Computed values

r2SCAN meta-GGA predicts that barium molybdenum nitride (Ba5Mo2N7) [#2] has a theoretical least direct gap of 1.08 eV.
HSE06 hybrid DFT predicts that BaPt2S3 [P41212] has a theoretical least direct gap of 2.28 eV.
r2SCAN meta-GGA gives Ba3CeNp2O9 [P-3m1] a theoretical least direct gap of 0.45 eV.
r²SCAN+U predicts that yttrium copper oxide (YCuO2) [#194] has a theoretical least direct gap of 3.50 eV and a theoretical band gap with spin-orbit coupling of 3.28 eV. In experiments on YCuO2 (phase not stated), the optical gap is 3.5 eV.
HSE06 hybrid DFT gives rubidium sodium arsenide (RbNa2As) [#59] a theoretical least direct gap of 0.64 eV and a theoretical band gap with spin-orbit coupling of 0.60 eV.
HSE06 hybrid DFT gives indium tantalate [#12] a theoretical least direct gap of 5.73 eV, a theoretical band gap with spin-orbit coupling of 5.18 eV and a theoretical least direct gap with spin-orbit coupling of 5.73 eV.
HSE06 hybrid DFT gives Zr2ON2 [#12] a theoretical least direct gap of 3.16 eV.
HSE06 hybrid DFT predicts that lithium calcium technetium nitride (LiCa2TcN4) [#31] has a theoretical least direct gap of 3.40 eV and a theoretical band gap with spin-orbit coupling of 3.23 eV.
HSE06 hybrid DFT predicts that scandium neptunium bromide (ScNpBr6) [#12] has a theoretical least direct gap of 2.88 eV.
r²SCAN+rVV10 predicts that GdTeI [#59] has a theoretical least direct gap of 1.81 eV and a theoretical band gap with spin-orbit coupling of 1.50 eV.
r2SCAN meta-GGA gives LiVSeS [#164] a theoretical least direct gap of 0.46 eV.
HSE06 hybrid DFT gives manganese tantalum oxide (MnTaO5) [#62] a theoretical least direct gap of 2.89 eV and a theoretical band gap with spin-orbit coupling of 2.84 eV.
HSE06 hybrid DFT gives TlGeON [#29] a theoretical least direct gap of 3.60 eV, a theoretical band gap with spin-orbit coupling of 3.31 eV and a theoretical least direct gap with spin-orbit coupling of 3.44 eV.
HSE06 hybrid DFT gives calcium lanthanum vanadium oxide (CaLaV2O6) [#6] a theoretical least direct gap of 1.75 eV.
HSE06 hybrid DFT gives Ag3(AsO4)2 [#14] a theoretical least direct gap of 1.82 eV.
HSE06 hybrid DFT gives MnGeOSe [P4/nmm] a theoretical least direct gap of 1.48 eV.
HSE06 hybrid DFT gives TlNbOBr4 [#5] a theoretical least direct gap of 2.10 eV and a theoretical band gap with spin-orbit coupling of 1.72 eV.
HSE06 hybrid DFT gives C8H17N3O5 [#4] a theoretical least direct gap of 6.50 eV and a theoretical band gap with spin-orbit coupling of 6.41 eV.
r²SCAN+rVV10 gives YH2Br [#164] a theoretical least direct gap of 2.22 eV.
HSE06 hybrid DFT gives C10H16Br6In2P2 [#6] a theoretical least direct gap of 4.61 eV and a theoretical band gap with spin-orbit coupling of 4.50 eV.
GW (G0W0@r²SCAN) gives YPS [Pnma] a theoretical least direct gap of 1.00 eV, a quasiparticle weight at valence top of 0.77, a quasiparticle weight at conduction bottom of 0.77, a theoretical band gap with spin-orbit coupling of 0.95 eV and a theoretical least direct gap with spin-orbit coupling of 1.00 eV.
HSE06 hybrid DFT gives C10H17NO3S [#2] a theoretical least direct gap of 5.16 eV and a theoretical band gap with spin-orbit coupling of 5.16 eV.
HSE06 hybrid DFT predicts that LiBa2AgH6 [Fm-3m] has a theoretical least direct gap of 2.06 eV and a theoretical band gap with spin-orbit coupling of 2.06 eV.
HSE06 hybrid DFT predicts that copper gold aluminum sulfide (CuAuAl2S4) [#121] has a theoretical least direct gap of 2.13 eV, a theoretical band gap with spin-orbit coupling of 2.06 eV and a theoretical least direct gap with spin-orbit coupling of 2.06 eV.
HSE06 hybrid DFT predicts that barium gallium aluminum telluride (Ba2GaAlTe5) [#36] has a theoretical least direct gap of 1.24 eV, a theoretical band gap with spin-orbit coupling of 0.96 eV and a theoretical least direct gap with spin-orbit coupling of 1.01 eV.
HSE06 hybrid DFT gives sodium lithium manganese oxide (NaLiMnO3) [#12] a theoretical least direct gap of 3.82 eV.
HSE06 hybrid DFT gives zinc platinum tin oxide (Zn2Pt2SnO8) [#96] a theoretical least direct gap of 3.08 eV.
HSE06 hybrid DFT gives sodium cerium chloride (Na2Ce2Cl7) [#44] a theoretical least direct gap of 1.52 eV.
r²SCAN+U predicts that tantalum vanadium oxide (TaVO4) [#14] has a theoretical least direct gap of 1.17 eV and a theoretical band gap with spin-orbit coupling of 1.10 eV.
HSE06 hybrid DFT gives TaV2O4F2 [#136] a theoretical least direct gap of 0.50 eV.
HSE06 hybrid DFT predicts that yttrium iron iridium oxide (YFeIrO6) [#163] has a theoretical least direct gap of 1.60 eV.
r²SCAN+D4 predicts that cesium cadmium gold sulfide (CsCdAuS2) [#67] has a theoretical least direct gap of 2.83 eV.